Simulation summary

- Bi$_6$Cs$_2$O$_3$S$_6$Cl$_2$ in C2/m: r2SCAN+rVV10 magnetic moment per formula unit 0.00 μB
- BiU in R$\bar{3}$m: r2SCAN+rVV10 total magnetic moment per formula unit 2.9 μB
- La$_2$Si in I4/mmm: r2SCAN net magnetisation 0.00 μB per formula unit
- Bi$_2$ZrSc in P$\bar{3}$m1: r2SCAN+rVV10 total spin moment 0.00 μB per formula unit
- CrMn$_2$Se$_4$ in P$\bar{4}$2m: HSE06 (remark: doubtful; another spin order may be lower) magnetic moment 8.00 μB/formula unit
- EuCa$_3$N$_2$H$_2$ in R3m: r2SCAN (remark: the magnetic order is undecided) total magnetic moment per formula unit 7.00 μB
- AgNa$_{15}$Rb$_8$Sb$_8$Se$_{32}$ in I$\bar{4}$: HSE06 total magnetic moment 0.00 μB/formula unit
- Fe$_4$O$_5$ in Cmcm: r2SCAN+U (remark: in its own antiferromagnetic order) net moment per formula unit 0.00 μB
- BiTl$_2$F$_7$ in Cm: r2SCAN magnetic moment 0.00 μB per formula unit
- Ni$_4$LuB in P6/mmm: r2SCAN net magnetisation 0.00 μB per formula unit
- Ga$_2$Ti$_6$N in P4/mmm: r2SCAN net moment per formula unit 0.00 μB
- TlWBr3Cl3 in Cm: r2SCAN+U+rVV10 magnetic moment 0.00 μB per formula unit
- FeKO$_2$ in Pbca: RPBE (remark: in its own antiferromagnetic order) total spin moment per formula unit 0.00 μB
- BiSbO$_2$I$_2$ in Cm: r2SCAN+rVV10 magnetic moment 0.00 μB per formula unit
- Y4HfNb2O12 in C2/m: r2SCAN total spin moment per formula unit 0.00 μB
- ZnRh2O5 in Cmcm: r2SCAN magnetic moment 0.00 μB per formula unit
- ilmenite-type NiMnO$_3$: r2SCAN+SOC magnetic moment 1.00 μB per formula unit
- In$_2$LaI$_5$ in Amm2: HSE06+D3 net moment 0.00 μB/formula unit
- L12 FePd$_3$: TPSS total magnetic moment 4.36 μB per formula unit
- Al$_5$GaSr$_3$Ba$_2$ in P$\bar{6}$m2: r2SCAN magnetic moment 0.23 μB/formula unit
- spinel In$_2$ZnO$_4$: r2SCANh net magnetic moment 0.00 μB/formula unit
- Cu$_2$AgAsS$_4$ in Pmn2$_1$: HSE06+D3 total magnetic moment 0.00 μB per formula unit
- ZrHfCr$_2$N$_4$ in Cmmm: WC (remark: another spin order may be lower) magnetic moment 5.75 μB/formula unit
- AlSc$_3$O in Pm$\bar{3}$m: r2SCAN+rVV10 total spin moment 0.00 μB per formula unit